Computed values

Formula; Symmetry; Case; Functional; Remark; Result
monoclinic ZrO2; P21/c; Ge on Zr's site next to a vacancy of Zr; DFT (r2SCAN); "the host may rearrange around Ge_Zr–v_Zr(-2); the host may rearrange around v_Zr(-2); v_Zr can rearrange into a lower defect"; complex binding energy ((Ge(Zr)–V(Zr))^{2-} formed from Ge(Zr)^{0} + V(Zr)^{2-}, energy cost of separating the pair) 0.90 eV
monoclinic hafnium(IV) oxide; -; V(O)–Sr(Hf) center; DFT (r2SCAN); -; "complex binding energy ((Sr(Hf)–V(O))^{0} formed from Sr(Hf)^{2-} + V(O)^{2+}, energy cost of separating the pair) 1.98 eV; complex binding energy ((Sr(Hf)–V(O))^{-} formed from Sr(Hf)^{2-} + V(O)^{+}, energy cost of separating the pair) 1.28 eV; complex binding energy ((Sr(Hf)–V(O))^{2-} formed from Sr(Hf)^{2-} + V(O)^{0}, energy cost of separating the pair) 0.39 eV"
diamond cubic Si; Fd-3m; Te on Si's site next to interstitial C; DFT (r2SCAN); the host may rearrange around Te_Si–C_i(0); complex binding energy ((Te(Si)–C(i))^{0} formed from Te(Si)^{0} + C(i)^{0}, energy cost of separating the pair) 1.43 eV
HfZrO4; Pc; La on Zr's site next to Sr on Hf's site, an ordered alloy; PBE0; "the host may rearrange around La_Zr–Sr_Hf(+2); the host may rearrange around Sr_Hf(+2)"; complex binding energy ((La(Zr)–Sr(Hf))^{2+} formed from La(Zr)^{0} + Sr(Hf)^{2+}, energy cost of separating the pair) 0.17 eV
θ-aluminum(III) oxide; -; V(O)–Ga(Al) center; PBE0; Ga_Al–v_O(+2) has rearranged away from the named sites; complex binding energy ((Ga(Al)–V(O))^{2+} formed from Ga(Al)^{0} + V(O)^{2+}, energy cost of separating the pair) 0.03 eV
monoclinic gallium sesquioxide; -; V(Ga)–Ge(Ga) center; hybrid DFT (HSE06); v_Ga can rearrange into a lower defect; "complex binding energy ((Ge(Ga)–V(Ga))^{0} formed from Ge(Ga)^{+} + V(Ga)^{-}, energy cost of separating the pair) 0.74 eV; complex binding energy ((Ge(Ga)–V(Ga))^{2-} formed from Ge(Ga)^{+} + V(Ga)^{3-}, energy cost of separating the pair) 1.77 eV"
GaN (gallium mononitride); -; Mg(Ga)–Li(Ga) center; DFT (r2SCAN); -; "complex binding energy ((Li(Ga)–Mg(Ga))^{-} formed from Li(Ga)^{0} + Mg(Ga)^{-}, energy cost of separating the pair) 0.08 eV; complex binding energy ((Li(Ga)–Mg(Ga))^{2-} formed from Li(Ga)^{-} + Mg(Ga)^{-}, energy cost of separating the pair) -0.24 eV; complex binding energy ((Li(Ga)–Mg(Ga))^{3-} formed from Li(Ga)^{2-} + Mg(Ga)^{-}, energy cost of separating the pair) -0.98 eV"
quartz (silicon(IV) oxide); P3221; Li(i)–Al(Si) center; PBE0; -; "complex binding energy ((Al(Si)–Li(i))^{+} formed from Al(Si)^{0} + Li(i)^{+}, energy cost of separating the pair) 0.32 eV; complex binding energy ((Al(Si)–Li(i))^{0} formed from Al(Si)^{-} + Li(i)^{+}, energy cost of separating the pair) 1.36 eV"